Computed values

MgYPt2Al2 intermetallic [No. 164]; mBEEF; unit-cell volume: 108.2 Å³; number of atoms in the cell: 6; volume per atom: 18.04 Å³
VCr2Ru5 intermetallic [No. 42]; DFT-r2SCAN; unit-cell volume (Z = 4): 426.6 Å³
MgSO [No. 160]; DFT-PBEsol; unit-cell volume (hexagonal axes): 130.1 Å³; number of formula units Z: 3
lanthanum nickel borocarbide [No. 139]; DFT-PBEsol; unit-cell volume (Z = 2): 136.6 Å³
Pt4In7Sn [P-43m]; PET-OMAD-S (machine-learned potential); unit-cell volume: 259.4 Å³; number of atoms in the cell: 12; volume per atom: 21.62 Å³
Na4NpO5 (sodium neptunium oxide) [No. 87]; DFT-PBEsol; unit-cell volume (Z = 2): 260.1 Å³
Ba2SbAs2 [No. 127]; r2SCAN+rVV10; unit-cell volume: 307.3 Å³; number of formula units Z: 2; volume per atom: 30.73 Å³
ScHfZr2Ni2 intermetallic [No. 65]; DFT-r2SCAN; unit-cell volume: 439.4 Å³; number of formula units Z: 4
AlBAs2 [No. 115]; DFT-PBE; unit-cell volume (4 atoms): 74.15 Å³
Mg2H(BH4)3 [No. 9]; DFT-r2SCAN; unit-cell volume: 821.5 Å³; number of formula units Z: 4
BaMg2Pb intermetallic [No. 123]; LAK; unit-cell volume: 136.4 Å³; number of atoms in the cell: 4
Zn3Ga2 intermetallic [No. 164]; DFT-PBEsol; unit-cell volume: 85.60 Å³; number of formula units Z: 1
Sc3ZnN (scandium zinc nitride) [No. 167]; DFT-r2SCAN; unit-cell volume (hexagonal axes, 30 atoms): 501.9 Å³
MgNb2RuSe6 (magnesium niobium ruthenium selenide) [No. 12]; r2SCAN+rVV10; unit-cell volume: 427.0 Å³; number of formula units Z: 2; volume per atom: 21.35 Å³
Ti3Pt3Ge2Si [No. 189]; DFT-PBEsol; unit-cell volume: 135.6 Å³; number of atoms in the cell: 9
Pb7Bi4Se13 (lead bismuth selenide) [No. 12]; OFR2; unit-cell volume: 1378 Å³; number of atoms in the cell: 48
GaAlAs2 (gallium aluminum arsenide) [No. 156]; DFT-PBEsol; unit-cell volume: 91.19 Å³; number of formula units Z: 1
lithium metagermanate [No. 36]; DFT-r2SCAN; unit-cell volume: 254.9 Å³; number of atoms in the cell: 24
MgTaN2 (magnesium tantalum nitride) [No. 166]; DFT-r2SCAN; unit-cell volume (hexagonal axes): 124.1 Å³; number of formula units Z: 3; volume per atom: 10.34 Å³
NbWMo2Si8 (niobium tungsten molybdenum silicide) [No. 119]; PET-OMAD-S (machine-learned potential); unit-cell volume (24 atoms): 325.7 Å³
CdGa2GeAs4 [No. 121]; DFT-PBEsol; unit-cell volume (Z = 2): 380.6 Å³
PtCo8 [I4/mmm]; DFT-PBEsol; unit-cell volume (18 atoms): 197.6 Å³
K3NdAc2Te6 (potassium neodymium actinium telluride) [No. 12]; r2SCAN+rVV10; unit-cell volume (24 atoms): 947.8 Å³
Au3In [Pmmn]; DFT-r2SCAN; unit-cell volume: 147.6 Å³; number of atoms in the cell: 8; volume per atom: 18.45 Å³